Simulation summary

- ZrSb$_{2}$H (R3m, rhombohedral): r2SCAN, intrinsic part, bands filled at 300 K σ$_{SH}$ (r2SCAN, spin ∥ spin current) 31 ħ/e S/cm, r2SCAN SHC -22 ħ/e S/cm
- Y$_{4}$BiSe$_{2}$ (Cmcm, orthorhombic): r2SCAN, intrinsic part, bands filled at 300 K σ$_{SH}$ (r2SCAN, spin ∥ spin current) 64 ħ/e S/cm, r2SCAN SHC -126 ħ/e S/cm